Computed values

With r2SCAN+rVV10, we obtain for monoclinic CoS2Cl2 (001) (No. 12) (film 20.9 angstroms in thickness) (remark: doubtful: a missing or small moment may come from starting with too little spin, or none) an E_surf of 0.56 J m-2. With r2SCAN+rVV10, we obtain for cubic SrPd2(111) deposited on cubic Ir(111) a W_sep of 2.95 J m-2, a shortest distance across the interface of 2.72 Å and a contact potential V_c of -2.66 eV. With r2SCAN+rVV10, we obtain for PbInS2Cl (P21/m) a ΔE_hull of 99 meV atom⁻¹, an energy of cohesion of 3.52 eV/atom, a ρ_calc of 5.22 g/cc and a formation energy E_f calculated with spin–orbit coupling (SOC) of -0.834 eV/atom. In the lab, TlInSe2 (I4/mcm) shows a band gap of 1.2 eV (indirect). With G0W0 with spin-orbit coupling, we obtain for tetragonal TlInSe2 (No. 140) a computed band gap of 1.32 eV. Calculations on orthorhombic Rb2CrBrCl3 (No. 41) with HSE yield a magnitude of the largest Cr magnetic moment within atomic spheres of 3.46 μ_B. With r²SCAN, we obtain for hexagonal Sr4Nb2O9 (No. 176) a compression modulus of 94 GPa. With r2SCAN+rVV10 with HSE06 band edges, we obtain for orthorhombic Cu2GeTe3(010)/cubic MgSe(100) (remark: this method failed a lab check: a barrier's change between two metals on one substrate) an n-type Schottky barrier height of 1.36 eV and a p-type Schottky barrier height of 1.17 eV. Calculations on tetragonal ordered ZrSn0.5Ge0.5Te (No. 115) with r²SCAN yield a number of electrons in occupied 4d states per Zr atom of 3.1, a centroid of the occupied Zr 4d PDOS (E_F = 0) of -2.88 eV, a number of electrons in occupied 5s states per Sn atom of 1.3, a centroid of the occupied Sn 5s PDOS (E_F = 0) of -7.91 eV, a number of electrons in occupied 5p states per Sn atom of 2.6 and a number of electrons in occupied 4s states per Ge atom of 1.4. With r²SCAN, we obtain for tetragonal Ta3W2Ir (No. 123) a reflectivity for light of wavelength 450 nm of 56 %, a reflectivity for light of wavelength 550 nm of 62 %, a reflectivity for light of wavelength 633 nm of 62 % and a reflectivity for light of wavelength 650 nm of 62 %. Calculations on Sc7Co2S2 (Imm2) with r²SCAN yield a real part of the dielectric function at 633 nm of 3.5 and an imaginary dielectric function ε_2(633 nm) of 17. Calculations on monoclinic Ca4Ge5Si2 (No. 10) with r²SCAN yield an absorption cross section per particle volume (C_abs/V) for a small sphere immersed in water, 400 to 700 nm of 13 μm²/μm³ and an absorption cross section per particle volume (C_abs/V) for a small sphere immersed in water, 700 to 1350 nm of 8.7 μm²/μm³. Calculations on triclinic C18H11BrCl2N2O (No. 2) with r2SCAN+rVV10 yield a ΔE_hull of 329 meV atom⁻¹, an energy of cohesion of 5.20 eV/atom and a ρ_calc of 1.76 g/cc. With r2SCAN+rVV10 with HSE06 band edges, we obtain for trigonal Ge2Sb2Te5(0001) with a tetragonal CaMoO4(001) overlayer a barrier height for holes going from the film to the substrate of -3.56 eV and a barrier height for electrons going from the substrate to the film of 0.929 eV. With r²SCAN, we obtain for orthorhombic Sc2NbB5 (No. 63) a ΔE_f of -0.86 eV/atom. Calculations on TiCoAl (I4mm) with MACE-MPA-0 (machine-learned potential) yield an atomic volume of 13.9 Å^3/atom. With r²SCAN, we obtain for rhombohedral CuSc3O6 (No. 148) an atomic volume of 11.3 Å^3/atom. Calculations on monoclinic Li2TiVO4 (No. 10) with HSE yield a computed smallest direct gap of 1.26 eV. Calculations on rhombohedral Ti2RuAl2 (No. 160) with EV93 yield a DOS within ~0.2 eV of E_F of 0.713 states/eV per atom. Calculations on hexagonal Cs2ReH9 (No. 189) with r²SCAN yield a m_e* in the ab plane of 3.0 m₀ and an electron effective mass along the c axis of 0.69 m₀. Calculations on an oxygen vacancy defect in beta-Bi2O3 (at (0.18, 0.21, 0.55), Wyckoff 8e, for the growth condition that minimizes the defect's E_f) with r2SCAN with HSE06 band edges (remark: further charges may be stable) yield a formation energy (charge +2, Fermi level at VBM) of -3.79 eV and a formation energy (charge 0, Fermi level at VBM) of 1.34 eV. With HSE, we obtain for a calcium-for-indium substitution (site 2 of 2) in super-Cmcm InSb (16.7% Ca-doped) a DOS within ~0.4 eV of E_F of 0.285 states/eV per atom. With HSE, we obtain for a magnesium-for-indium substitution paired with an aluminum-for-indium substitution in bixbyite In2O3 (No. 206) an E_b for (Al(In)–Mg(In))^0 formed from Al(In)^0 + Mg(In)^0 (energy cost of separating the pair) of 0.14 eV and an E_b for (Al(In)–Mg(In))^- formed from Al(In)^0 + Mg(In)^- (energy cost of separating the pair) of -0.05 eV. Calculations on monoclinic ordered ZnSe0.25Te0.5S0.25 (No. 8) (ε_[001] = +1.6%, uniaxial) with MACE-MPA-0 (machine-learned potential) yield an atomic volume of 25.9 Å^3/atom. Calculations on monoclinic Tl2U3Te6 (No. 12) with r2SCAN+rVV10 yield a largest local spin moment inside an integration sphere of 2.54 μ_B. With r2SCAN+rVV10, we obtain for Cmcm TaB(010) on Cmce KO(110) a shortest distance across the interface of 1.81 Å and an interfacial dipole energy of 3.07 eV. With r²SCAN, we obtain for an iron-for-indium substitution (site 1 of 2) in trigonal InBP2 (No. 156) (1 out of 8) a substitution energy of -1.11 eV. With r2SCAN+rVV10, we obtain for rhombohedral CsPrS2 (No. 166) a compression modulus of 43 GPa. Calculations on monoclinic Ag2In2Ga (No. 12) with r²SCAN yield an average net Bader charge per Ag atom of -0.33 e, an average net Bader charge per In atom of 0.29 e and an average net Bader charge per Ga atom of 0.09 e. With r²SCAN, we obtain for monoclinic Fe4Co (No. 12) an absorption cross section per particle volume (C_abs/V) for a small sphere immersed in water, 400 to 700 nm of 15 μm²/μm³ and an absorption cross section per particle volume (C_abs/V) for a small sphere immersed in water, 700 to 1350 nm of 5.4 μm²/μm³. Calculations on monoclinic Na2ZnGe2S6 (No. 9) with r²SCAN yield a C44 of 19.1 GPa, a C55 of 9.2 GPa, a C66 of 17.5 GPa, a C15 of 4.8 GPa, a C25 of 6.7 GPa and a C35 of 4.1 GPa. Calculations on NbPd2 (Immm) with DFT-LDA yield a DOS within ~0.2 eV of E_F of 0.627 states/eV per atom and a ⟨v_F⟩ of 5.405 10⁵ m/s. Calculations on the (110) surface of Tl2MnSnTe4 (I-42m) with r²SCAN yield an E_surf of 0.15 J m-2.